1. Ba2PtHfO6 (Fm-3m), at 600 K: r2SCAN 100 × F_cubic/F_harmonic at classical thermal displacements 20, Γ_4ph as a percentage of Γ_total for heat-carrying phonons 11, tunnelling contribution as a percentage of thermal conductivity 11
2. MnGa2S4 (#82), at a temperature of 600 K: r2SCAN 100 × F_cubic/F_harmonic at classical thermal displacements 26, Γ_4ph as a percentage of Γ_total for heat-carrying phonons 17, tunnelling contribution as a percentage of thermal conductivity 2
3. IrSF (#160), at a temperature of 300 K: r²SCAN+rVV10 100 × F_cubic/F_harmonic at classical thermal displacements 14, Γ_4ph as a percentage of Γ_total for heat-carrying phonons 6, tunnelling contribution as a percentage of thermal conductivity 0.00
4. Zn2SnO4 (#65), at a temperature of 300 K: r2SCAN 100 × F_cubic/F_harmonic at classical thermal displacements 17, Γ_4ph as a percentage of Γ_total for heat-carrying phonons 14, tunnelling contribution as a percentage of thermal conductivity 3